Sc2GaAlN4 (space group P2/m) / DFT-PBEsol / unit cell volume (8 atoms): 80.09 Å³
Co3CuInSn (space group P3m1) / AM05 / volume of the unit cell (6 atoms): 79.14 Å³
Hg3MgSe2Te2 (space group R3m) / HSE12 / conventional cell volume (hexagonal axes): 755.8 Å³ / number of formula units Z: 3
ordered CdSe0.8Te0.2 (space group I-4m2) / DFT (LDA) / unit cell volume: 558.5 Å³ / number of atoms in the cell: 20
Mg3Au (space group P6_3/mmc) / MACE-MPA-0 (machine-learned potential) / volume of the unit cell (8 atoms): 163.4 Å³
Cs2CuMnI5Cl (space group Fmm2) / r2SCAN+rVV10 (remark: doubtful) / conventional cell volume: 1432 Å³ / number of formula units Z: 4
Cd2ZnSe3 (space group Cc) / r2SCAN+rVV10 / unit cell volume: 629.3 Å³ / number of formula units Z: 4 / volume per atom: 26.22 Å³
ErAuAl (space group F-43m) / DFT (r2SCAN) (remark: doubtful) / unit cell volume: 279.9 Å³ / number of formula units Z: 4